First-principles data

crystal & symmetry & method & remark & result \\
\hline
monoclinic In₂V₂O₇ & Cm, monoclinic & r2SCAN+U and HSE06 & signs depend on the cell's orientation & piezoelectric strain coefficient (d11) 3.5 pC/N; piezoelectric strain coefficient (d12) -1.9 pC/N; piezoelectric strain coefficient (d13) 2.7 pC/N; piezoelectric strain coefficient (d15) -8.5 pC/N; piezoelectric strain coefficient (d24) 2.1 pC/N; piezoelectric strain coefficient (d26) 0.7 pC/N \\
cubic Cd₄Al₆O₁₂Te & I4̄3m, cubic & r²SCAN & signs depend on the cell's orientation & piezoelectric strain coefficient (d14) 5.2 pC/N \\
monoclinic TiV₃O₉ & Cc, monoclinic & r2SCAN+U and HSE06 & signs depend on the cell's orientation & piezoelectric strain coefficient (d31) -4.3 pC/N; piezoelectric strain coefficient (d32) -2.2 pC/N; piezoelectric strain coefficient (d33) 4.6 pC/N; piezoelectric strain coefficient (d35) 1.5 pC/N \\
monoclinic Ba₂TeSe₅ & Cm, monoclinic & r2SCAN+rVV10 and r2SCAN & signs depend on the cell's orientation & piezoelectric strain coefficient (d11) -1.5 pC/N; piezoelectric strain coefficient (d12) 0.2 pC/N; piezoelectric strain coefficient (d13) 1.5 pC/N; piezoelectric strain coefficient (d15) 3.7 pC/N; piezoelectric strain coefficient (d24) -6.5 pC/N; piezoelectric strain coefficient (d26) -0.1 pC/N \\
ScAl7N8 & Cm & r²SCAN & signs depend on the cell's orientation & piezoelectric strain coefficient (d11) 7.9 pC/N; piezoelectric strain coefficient (d12) -3.3 pC/N; piezoelectric strain coefficient (d13) -3.1 pC/N; piezoelectric strain coefficient (d15) 0.3 pC/N; piezoelectric strain coefficient (d24) 0.9 pC/N; piezoelectric strain coefficient (d26) -2.6 pC/N \\
monoclinic Cu₃GaAl₂Se₆ & C2, monoclinic & r²SCAN & signs depend on the cell's orientation & piezoelectric strain coefficient (d34) 0.8 pC/N; piezoelectric strain coefficient (d36) 0.5 pC/N \\
tetragonal Pt₄SeS₃ & P4̄m2, tetragonal & r²SCAN & signs depend on the cell's orientation & piezoelectric strain coefficient (d15) -2.7 pC/N; piezoelectric strain coefficient (d31) 0.1 pC/N \\
SrB2Se6 & Cmc21 & r2SCAN+rVV10 and r2SCAN & signs depend on the cell's orientation & piezoelectric strain coefficient (d15) 11.0 pC/N; piezoelectric strain coefficient (d24) -1.7 pC/N; piezoelectric strain coefficient (d31) -4.7 pC/N; piezoelectric strain coefficient (d32) -2.9 pC/N; piezoelectric strain coefficient (d33) 10.0 pC/N \\
orthorhombic MgCd₂S₃ & Imm2, orthorhombic & r²SCAN & signs depend on the cell's orientation & piezoelectric strain coefficient (d15) -10.5 pC/N; piezoelectric strain coefficient (d24) 11.1 pC/N; piezoelectric strain coefficient (d31) -5.9 pC/N; piezoelectric strain coefficient (d32) 5.3 pC/N; piezoelectric strain coefficient (d33) 0.6 pC/N \\
Ni3Ti3Te2O16 & Cm & r2SCAN+U and HSE06 & signs depend on the cell's orientation & piezoelectric strain coefficient (d11) -4.0 pC/N; piezoelectric strain coefficient (d12) 0.7 pC/N; piezoelectric strain coefficient (d13) 1.6 pC/N; piezoelectric strain coefficient (d15) 7.7 pC/N; piezoelectric strain coefficient (d24) -2.8 pC/N; piezoelectric strain coefficient (d26) 1.1 pC/N \\
monoclinic Ca₇CuPt₂O₁₂ & C2, monoclinic & r2SCAN and HSE06 & signs depend on the cell's orientation & piezoelectric strain coefficient (d14) -1.2 pC/N; piezoelectric strain coefficient (d16) -3.3 pC/N; piezoelectric strain coefficient (d21) 0.9 pC/N; piezoelectric strain coefficient (d22) -3.1 pC/N; piezoelectric strain coefficient (d23) -0.3 pC/N; piezoelectric strain coefficient (d25) -2.4 pC/N \\
trigonal BiTeI & P3m1, trigonal & r2SCAN+rVV10 and r2SCAN & signs depend on the cell's orientation & piezoelectric strain coefficient (d15) 23.1 pC/N; piezoelectric strain coefficient (d22) -11.0 pC/N; piezoelectric strain coefficient (d31) -1.0 pC/N; piezoelectric strain coefficient (d33) -9.2 pC/N \\